1. Dy5As4S (space group I4/m): DFT-r2SCAN phonon-limited resistivity at 300 K along the best direction in r2SCAN, with any correction for spin-orbit coupling 18.14 μΩ cm
2. 2D heterostructure GaGeTe/HfS₂: HSE06 with r2SCAN's spin-orbit shift calculated lower sheet's gap 2.01 eV, calculated upper sheet's gap 1.58 eV